When NaLaSn2(P2S6)2 (P1) is calculated with DFT-r2SCAN, the total spin moment is 0.00 μB per formula unit.

When Sn3I8Cl12 (C2) is calculated with r²SCAN+rVV10, the net magnetic moment is 0.00 μB/formula unit.